First-principles data

PBEsol run on Mg2GaBiO6 (R3) finished: lowest optical phonon at the zone centre (negative if imaginary) = 173.9 cm⁻¹, mean electronic relative permittivity = 5.245, long-wavelength refractive index (mean over directions) = 2.290
PET-MAD-S 1.6 (machine-learned potential) run on orthorhombic AuTa₅ (Cmmm, orthorhombic) finished: lowest optical phonon at the zone centre (negative if imaginary) = 68.89 cm⁻¹
r2SCAN run on Hf3SnO8 (Immm) finished: lowest optical phonon at the zone centre (negative if imaginary) = 65.02 cm⁻¹, mean electronic relative permittivity = 4.278, long-wavelength refractive index (mean over directions) = 2.068
PET-OMAD-S+D3(BJ) (machine-learned potential) run on rhombohedral ordered Hg₀.₂₅Zn₀.₇₅S₀.₅Te₀.₅ (R3m, rhombohedral) finished: lowest optical phonon at the zone centre (negative if imaginary) = 15.30 cm⁻¹
PBEsol run on tetragonal AsLaRu₂Si (I4mm, tetragonal) finished: lowest optical phonon at the zone centre (negative if imaginary) = 118.6 cm⁻¹
HISS run on hexagonal AlHf₂O (P6₃/mmc, hexagonal) finished: lowest optical phonon at the zone centre (negative if imaginary) = 69.00 cm⁻¹
PBEsol run on ScAg5Si (P4/mmm) finished: lowest optical phonon at the zone centre (negative if imaginary) = 78.74 cm⁻¹, resistivity from phonons at 300 K (in the basal plane) = 17.07 μΩ cm, resistivity from phonons at 300 K (along c) = 20.30 μΩ cm, electron-phonon coupling constant λ = 0.424, electrons' mean free path at 300 K = 6.627 nm
LDA run on trigonal Ir₂Si₃ (P3̄m1, trigonal) finished: lowest optical phonon at the zone centre (negative if imaginary) = 96.24 cm⁻¹
PET-OMat-S (machine-learned potential) run on CoSnCl5F (P1), at 0.5 GPa finished: lowest optical phonon at the zone centre (negative if imaginary) = 78.27 cm⁻¹
SG4 run on GeNiZr half-Heusler, ε_biax = +3% in the (001) plane, all other strains zero finished: lowest optical phonon at the zone centre (negative if imaginary) = 189.5 cm⁻¹
r2SCAN run on orthorhombic O₄Zn₂Zr (Imma, orthorhombic) finished: lowest optical phonon at the zone centre (negative if imaginary) = 44.87 cm⁻¹
PET-OMat-S+D3(BJ) (machine-learned potential) run on rhombohedral Sb₄Se₃ (R3̄m, rhombohedral), P = 3 GPa finished: lowest optical phonon at the zone centre (negative if imaginary) = 48.12 cm⁻¹
r2SCAN run on orthorhombic ordered SrRu₂Si₁.₅Ge₀.₅ (Amm2, orthorhombic), P = 2.5 GPa finished: lowest optical phonon at the zone centre (negative if imaginary) = 122.1 cm⁻¹
SevenNet-0+D3(BJ) (machine-learned potential) run on trigonal BaO₆PRh (P312, trigonal) finished: lowest optical phonon at the zone centre (negative if imaginary) = 97.08 cm⁻¹
PBEsol run on monoclinic AlCaN₃Si (P2₁, monoclinic) finished: lowest optical phonon at the zone centre (negative if imaginary) = 178.0 cm⁻¹, mean electronic relative permittivity = 4.771, long-wavelength refractive index (mean over directions) = 2.184
PET-MAD-S 1.6 (machine-learned potential) run on rhombohedral ordered Ge₃.₅Si₁.₅C₂ (R3m, rhombohedral) finished: lowest optical phonon at the zone centre (negative if imaginary) = 47.52 cm⁻¹